First-principles data

HgZn4S3Se2 (Imm2) / HSE / lattice parameter along the a axis: 3.973 angstrom / b-axis lattice constant: 3.973 angstrom / c-axis lattice parameter: 28.31 angstrom / theoretical density: 5.324 g/cm³ / average distance from each atom to its closest neighbor: 2.413 angstrom / shortest Zn–neighbor distance in the first coordination shell: 2.366 angstrom
Cr2O5 (Pmmn) / r2SCAN+U+rVV10 / electron effective mass m*: 5.20 m_0